- La4Y2B2N7 (C2/m, #12): r²SCAN+rVV10 maximum Drude plasma frequency 2.44 eV, ωp,max/ωp,mid 2.0
- Li4B3C (P-3m1, #164): r²SCAN+rVV10 maximum Drude plasma frequency 9.09 eV, ωp,max/ωp,mid 3.2
- ScIr3B4 (P6_3/m, #176): r²SCAN+rVV10 maximum Drude plasma frequency 2.29 eV, ωp,max/ωp,mid 1.3
- LaRh3B2 (P6/mmm, #191): r²SCAN+rVV10 maximum Drude plasma frequency 7.28 eV, ωp,max/ωp,mid 2.1
- WMoTe2 (P-6): r²SCAN+rVV10 maximum Drude plasma frequency 1.16 eV, ωp,max/ωp,mid 1.4
- Ca3LaPd4N4 (P4/mmm, #123): r²SCAN+rVV10 maximum Drude plasma frequency 6.33 eV, ωp,max/ωp,mid 4.1
- Lu7Ru2Te2 (Imm2, #44): r²SCAN+rVV10 maximum Drude plasma frequency 1.88 eV, ωp,max/ωp,mid 1.1
- Lu4TcTe2 (I4/mcm, #140): r²SCAN+rVV10 maximum Drude plasma frequency 3.17 eV, ωp,max/ωp,mid 3.5
- YNiC2 (Amm2, #38): r²SCAN+rVV10 maximum Drude plasma frequency 4.59 eV, ωp,max/ωp,mid 1.8